Calculated properties

At the DFT-r2SCAN level, Eu2O2(SO4) (C2/c) shows an imaginary part of the dielectric constant due to interband transitions at 0.5 eV of 3.6, an imaginary part of the dielectric constant due to interband transitions at 0.75 eV of 4.2, an imaginary part of the dielectric constant due to interband transitions at 1 eV of 2.2, an imaginary part of the dielectric constant due to interband transitions at 1.25 eV of 0.85, an imaginary part of the dielectric constant due to interband transitions at 1.5 eV of 0.69 and an imaginary part of the dielectric constant due to interband transitions at 2 eV of 1.0.

At the DFT-r2SCAN level, Fe₅Ga (Cmmm) shows an imaginary part of the dielectric constant due to interband transitions at 3 eV of 14 and an imaginary part of the dielectric constant due to interband transitions at 5 eV of 6.2.

According to DFT-r2SCAN, IrLa₂Ni (Amm2) has an imaginary part of the dielectric constant due to interband transitions at 0.5 eV of 21, an imaginary part of the dielectric constant due to interband transitions at 0.75 eV of 20, an imaginary part of the dielectric constant due to interband transitions at 1 eV of 25, an imaginary part of the dielectric constant due to interband transitions at 1.25 eV of 30, an imaginary part of the dielectric constant due to interband transitions at 1.5 eV of 29 and an imaginary part of the dielectric constant due to interband transitions at 2 eV of 26.

At the DFT-r2SCAN level, GaLa₂Rh₂ (Immm) shows an imaginary part of the dielectric constant due to interband transitions at 3 eV of 18 and an imaginary part of the dielectric constant due to interband transitions at 5 eV of 6.7.